Simulation summary

| crystal | symmetry | method | result |
|---|---|---|---|
| In₂S₄Zn | P6₃mc | r2SCAN+rVV10 | mean atoms-in-molecules (AIM) charge on Zn 0.96 e; mean atoms-in-molecules (AIM) charge on In 1.38 e; mean atoms-in-molecules (AIM) charge on S -0.93 e |
| NpPtRbS₃ | Cmcm | r2SCAN+rVV10 | mean atoms-in-molecules (AIM) charge on Rb 0.82 e; mean atoms-in-molecules (AIM) charge on Pt -0.12 e; mean atoms-in-molecules (AIM) charge on Np 1.92 e; mean atoms-in-molecules (AIM) charge on S -0.88 e |
| P₂Ra₂S₆ | P2₁/c | r2SCAN+rVV10 | mean atoms-in-molecules (AIM) charge on Ra 1.58 e; mean atoms-in-molecules (AIM) charge on P 1.36 e; mean atoms-in-molecules (AIM) charge on S -0.98 e |
| NbPdV | P1̄ | r²SCAN | mean atoms-in-molecules (AIM) charge on Nb 0.41 e; mean atoms-in-molecules (AIM) charge on V 0.41 e; mean atoms-in-molecules (AIM) charge on Pd -0.82 e |
| Bi₂O₆TiZn | I4mm | r²SCAN | mean atoms-in-molecules (AIM) charge on Bi 1.95 e; mean atoms-in-molecules (AIM) charge on Zn 1.34 e; mean atoms-in-molecules (AIM) charge on Ti 2.27 e; mean atoms-in-molecules (AIM) charge on O -1.25 e |
| Ta₄Zn₃ | P6/mmm | r²SCAN | mean atoms-in-molecules (AIM) charge on Ta 0.41 e; mean atoms-in-molecules (AIM) charge on Zn -0.54 e |
| In₂Mg₈Pd | I4/mmm | r²SCAN | mean atoms-in-molecules (AIM) charge on Mg 1.36 e; mean atoms-in-molecules (AIM) charge on Pd -4.38 e; mean atoms-in-molecules (AIM) charge on In -3.24 e |
| Al₅CuW₂ | P4/mmm | r²SCAN | mean atoms-in-molecules (AIM) charge on W -3.24 e; mean atoms-in-molecules (AIM) charge on Cu -0.64 e; mean atoms-in-molecules (AIM) charge on Al 1.43 e |
| NiO₂₄P₆Zr₄ | Pc | r2SCAN+U | mean atoms-in-molecules (AIM) charge on Ni 1.39 e; mean atoms-in-molecules (AIM) charge on Zr 2.82 e; mean atoms-in-molecules (AIM) charge on P 3.91 e; mean atoms-in-molecules (AIM) charge on O -1.51 e |
| In₂Nb₃S₆ | R32 | r2SCAN+rVV10 | mean atoms-in-molecules (AIM) charge on In 0.67 e; mean atoms-in-molecules (AIM) charge on Nb 1.59 e; mean atoms-in-molecules (AIM) charge on S -1.02 e |
| O₇PTi₂V | P1 | r2SCAN+U | mean atoms-in-molecules (AIM) charge on Ti 2.20 e; mean atoms-in-molecules (AIM) charge on V 1.62 e; mean atoms-in-molecules (AIM) charge on P 3.89 e; mean atoms-in-molecules (AIM) charge on O -1.42 e |
| C₇H₁₂Cl₆N₆O₆ | C2 | r2SCAN+rVV10 | mean atoms-in-molecules (AIM) charge on C 1.41 e; mean atoms-in-molecules (AIM) charge on H 0.56 e; mean atoms-in-molecules (AIM) charge on O -1.25 e; mean atoms-in-molecules (AIM) charge on N -1.34 e; mean atoms-in-molecules (AIM) charge on Cl -0.17 e |
| SrPtGaAl2 | I4mm | r²SCAN | mean atoms-in-molecules (AIM) charge on Sr 1.37 e; mean atoms-in-molecules (AIM) charge on Pt -2.92 e; mean atoms-in-molecules (AIM) charge on Ga -1.34 e; mean atoms-in-molecules (AIM) charge on Al 1.44 e |
| Ba₅Ga₅Pb | P6̄m2 | r²SCAN | mean atoms-in-molecules (AIM) charge on Ba 1.09 e; mean atoms-in-molecules (AIM) charge on Ga -0.67 e; mean atoms-in-molecules (AIM) charge on Pb -2.10 e |
| F₆MnSn | Fm3̄m | r2SCAN+U | mean atoms-in-molecules (AIM) charge on Mn 1.73 e; mean atoms-in-molecules (AIM) charge on Sn 2.88 e; mean atoms-in-molecules (AIM) charge on F -0.77 e |
| CeNa₂O₄Y | P2/m | r2SCAN+U | mean atoms-in-molecules (AIM) charge on Na 0.86 e; mean atoms-in-molecules (AIM) charge on Ce 1.99 e; mean atoms-in-molecules (AIM) charge on Y 2.16 e; mean atoms-in-molecules (AIM) charge on O -1.47 e |